K2TeCl5 [Cmcm] by r²SCAN+rVV10 => unscreened plasma energy of free electrons 2.27 eV, least unscreened plasma energy over polarisations 0.02 eV, lowest plasmon 2.52 eV, interband onset 8.21 eV, width of clear window above plasmon 5.69 eV, sunlight absorbed by an opaque piece 68 %
Zr3PtN [Cmcm] by r2SCAN => unscreened plasma energy of free electrons 3.46 eV, least unscreened plasma energy over polarisations 3.13 eV, lowest plasmon 14.00 eV, plasmonic quality −ε1/ε2 at 633 nm 0.01, sunlight absorbed by an opaque piece 45 %, daylight through a 10 nm film 25 %
Ti6MoIr5 [Cmmm] by r2SCAN => unscreened plasma energy of free electrons 4.37 eV, least unscreened plasma energy over polarisations 3.52 eV, lowest plasmon 11.70 eV, sunlight absorbed by an opaque piece 42 %, daylight through a 10 nm film 12 %, width of hyperbolic range 0.00 eV
Y2Rh4Ga3Al [P-4m2] by r2SCAN => unscreened plasma energy of free electrons 4.32 eV, least unscreened plasma energy over polarisations 3.67 eV, lowest plasmon 13.74 eV, plasmonic quality −ε1/ε2 at 633 nm 0.24, sunlight absorbed by an opaque piece 38 %, daylight through a 10 nm film 27 %
Ca2LaRh9 [R-3m] by r2SCAN => unscreened plasma energy of free electrons 3.44 eV, least unscreened plasma energy over polarisations 2.52 eV, lowest plasmon 10.00 eV, plasmonic quality −ε1/ε2 at 633 nm 0.46, sunlight absorbed by an opaque piece 31 %, daylight through a 10 nm film 17 %
LaGaBi2 [P4/mmm] by r²SCAN+rVV10 => unscreened plasma energy of free electrons 6.48 eV, least unscreened plasma energy over polarisations 4.44 eV, lowest plasmon 13.09 eV, plasmonic quality −ε1/ε2 at 633 nm 0.61, sunlight absorbed by an opaque piece 27 %, daylight through a 10 nm film 23 %
PdAu8Sn2 [Immm] by r2SCAN => unscreened plasma energy of free electrons 5.67 eV, least unscreened plasma energy over polarisations 5.01 eV, plasmonic quality −ε1/ε2 at 633 nm 0.82, sunlight absorbed by an opaque piece 26 %, daylight through a 10 nm film 28 %, width of hyperbolic range 0.00 eV
VNi9Al2 [P4/mmm] by r2SCAN => unscreened plasma energy of free electrons 2.41 eV, least unscreened plasma energy over polarisations 2.03 eV, lowest plasmon 13.35 eV, plasmonic quality −ε1/ε2 at 633 nm 0.33, sunlight absorbed by an opaque piece 33 %, daylight through a 10 nm film 13 %
Zr2VAg [P4/mmm] by r2SCAN => unscreened plasma energy of free electrons 3.23 eV, least unscreened plasma energy over polarisations 2.48 eV, lowest plasmon 13.10 eV, plasmonic quality −ε1/ε2 at 633 nm 0.03, sunlight absorbed by an opaque piece 44 %, daylight through a 10 nm film 24 %
Ta3Mo4Cr [P4/mmm] by r2SCAN => unscreened plasma energy of free electrons 6.91 eV, least unscreened plasma energy over polarisations 6.15 eV, lowest plasmon 11.79 eV, plasmonic quality −ε1/ε2 at 633 nm 0.14, sunlight absorbed by an opaque piece 34 %, daylight through a 10 nm film 17 %
Ta2Nb2Pd [I4/mmm] by r2SCAN => unscreened plasma energy of free electrons 4.68 eV, least unscreened plasma energy over polarisations 4.03 eV, lowest plasmon 12.82 eV, plasmonic quality −ε1/ε2 at 633 nm 0.29, sunlight absorbed by an opaque piece 33 %, daylight through a 10 nm film 18 %
Ca3Rh2Ga4 [C2/m] by r2SCAN => unscreened plasma energy of free electrons 3.14 eV, least unscreened plasma energy over polarisations 2.30 eV, lowest plasmon 12.40 eV, plasmonic quality −ε1/ε2 at 633 nm 0.28, sunlight absorbed by an opaque piece 41 %, daylight through a 10 nm film 29 %
AuSiTe [C2/m] by r²SCAN+rVV10 => unscreened plasma energy of free electrons 5.33 eV, least unscreened plasma energy over polarisations 1.96 eV, lowest plasmon 16.73 eV, sunlight absorbed by an opaque piece 49 %, width of hyperbolic range 1.02 eV
SmMn2Si2 [I4/mmm] by r2SCAN => unscreened plasma energy of free electrons 2.43 eV, least unscreened plasma energy over polarisations 2.16 eV, lowest plasmon 15.78 eV, sunlight absorbed by an opaque piece 52 %, daylight through a 10 nm film 21 %, width of hyperbolic range 0.00 eV
Mg2Si [P4/nmm] by r2SCAN => unscreened plasma energy of free electrons 3.92 eV, least unscreened plasma energy over polarisations 2.89 eV, lowest plasmon 0.99 eV, width of clear window above plasmon 0.00 eV, sunlight absorbed by an opaque piece 50 %, daylight through a 10 nm film 12 %
Au3Zn4Ga [P4/mmm] by r2SCAN => unscreened plasma energy of free electrons 7.62 eV, least unscreened plasma energy over polarisations 6.41 eV, lowest plasmon 11.47 eV, plasmonic quality −ε1/ε2 at 633 nm 0.86, sunlight absorbed by an opaque piece 20 %, daylight through a 10 nm film 17 %
Ba3AgO [C2/m] by r²SCAN+rVV10 => unscreened plasma energy of free electrons 1.89 eV, least unscreened plasma energy over polarisations 1.61 eV, lowest plasmon 3.46 eV, width of clear window above plasmon 0.00 eV, plasmonic quality −ε1/ε2 at 633 nm 0.49, sunlight absorbed by an opaque piece 53 %
Ca4InGa2 [R-3m] by r2SCAN => unscreened plasma energy of free electrons 2.88 eV, least unscreened plasma energy over polarisations 2.58 eV, lowest plasmon 10.78 eV, plasmonic quality −ε1/ε2 at 633 nm 0.39, sunlight absorbed by an opaque piece 39 %, daylight through a 10 nm film 31 %
HfCoPdGa [F-43m] by r2SCAN => unscreened plasma energy of free electrons 3.58 eV, lowest plasmon 14.48 eV, sunlight absorbed by an opaque piece 50 %, daylight through a 10 nm film 27 %, mean interband ε2 from 800 to 2500 nm 24
Hf4MoPd3 [P4/mmm] by r2SCAN => unscreened plasma energy of free electrons 4.89 eV, least unscreened plasma energy over polarisations 4.46 eV, lowest plasmon 12.01 eV, plasmonic quality −ε1/ε2 at 633 nm 0.29, sunlight absorbed by an opaque piece 39 %, daylight through a 10 nm film 34 %
TiPdPt14 [P4/mmm] by r2SCAN => unscreened plasma energy of free electrons 5.10 eV, least unscreened plasma energy over polarisations 4.81 eV, plasmonic quality −ε1/ε2 at 633 nm 0.77, sunlight absorbed by an opaque piece 23 %, daylight through a 10 nm film 15 %, width of hyperbolic range 0.00 eV
Pd2GaAl8 [C2/m] by r2SCAN => unscreened plasma energy of free electrons 4.75 eV, least unscreened plasma energy over polarisations 4.20 eV, lowest plasmon 16.64 eV, plasmonic quality −ε1/ε2 at 633 nm 0.18, sunlight absorbed by an opaque piece 30 %, daylight through a 10 nm film 9 %
Ba5La3Te8 [R-3m] by r²SCAN+rVV10 => unscreened plasma energy of free electrons 3.13 eV, lowest plasmon 11.00 eV, sunlight absorbed by an opaque piece 72 %, daylight through a 10 nm film 90 %, width of hyperbolic range 0.00 eV, mean interband ε2 from 800 to 2500 nm 1.5
Ca2MgCu2 [C2/c] by r2SCAN => unscreened plasma energy of free electrons 4.35 eV, least unscreened plasma energy over polarisations 4.11 eV, lowest plasmon 10.49 eV, plasmonic quality −ε1/ε2 at 633 nm 1.9, sunlight absorbed by an opaque piece 22 %, daylight through a 10 nm film 47 %
LuRhIn5 [P4/mmm] by r2SCAN => unscreened plasma energy of free electrons 5.05 eV, least unscreened plasma energy over polarisations 4.27 eV, lowest plasmon 12.42 eV, plasmonic quality −ε1/ε2 at 633 nm 0.07, sunlight absorbed by an opaque piece 38 %, daylight through a 10 nm film 18 %
Mg6Cu6Zn [P6/mmm] by r2SCAN => unscreened plasma energy of free electrons 6.42 eV, least unscreened plasma energy over polarisations 6.19 eV, lowest plasmon 10.86 eV, plasmonic quality −ε1/ε2 at 633 nm 1.5, sunlight absorbed by an opaque piece 19 %, daylight through a 10 nm film 22 %
Y4CoAg [F-43m] by r2SCAN => unscreened plasma energy of free electrons 1.13 eV, lowest plasmon 12.35 eV, plasmonic quality −ε1/ε2 at 633 nm 0.10, sunlight absorbed by an opaque piece 41 %, daylight through a 10 nm film 22 %, mean interband ε2 from 800 to 2500 nm 38
Sc3Cu3Ga8 [Immm] by r2SCAN => unscreened plasma energy of free electrons 2.93 eV, least unscreened plasma energy over polarisations 2.69 eV, lowest plasmon 14.76 eV, sunlight absorbed by an opaque piece 41 %, daylight through a 10 nm film 15 %, width of hyperbolic range 0.00 eV
BaCaLa2Pt [P4/mmm] by r2SCAN => unscreened plasma energy of free electrons 2.68 eV, least unscreened plasma energy over polarisations 2.38 eV, lowest plasmon 9.58 eV, plasmonic quality −ε1/ε2 at 633 nm 0.27, sunlight absorbed by an opaque piece 43 %, daylight through a 10 nm film 36 %
Ta4Nb3Mo4 [C2/m] by r2SCAN => unscreened plasma energy of free electrons 5.95 eV, least unscreened plasma energy over polarisations 5.62 eV, lowest plasmon 10.63 eV, plasmonic quality −ε1/ε2 at 633 nm 0.16, sunlight absorbed by an opaque piece 33 %, daylight through a 10 nm film 18 %
SrRhSi2 [Cmcm] by r2SCAN => unscreened plasma energy of free electrons 4.48 eV, least unscreened plasma energy over polarisations 3.26 eV, lowest plasmon 14.91 eV, plasmonic quality −ε1/ε2 at 633 nm 0.36, sunlight absorbed by an opaque piece 47 %, daylight through a 10 nm film 48 %
Cu3Zn4 [P63/m] by r2SCAN => unscreened plasma energy of free electrons 8.38 eV, least unscreened plasma energy over polarisations 7.87 eV, lowest plasmon 12.04 eV, plasmonic quality −ε1/ε2 at 633 nm 3.0, sunlight absorbed by an opaque piece 20 %, daylight through a 10 nm film 51 %